Computed values

Y₂NbRu₂Os (P4/mmm) / PBEsol / unit cell volume (6 atoms): 107.0 Å³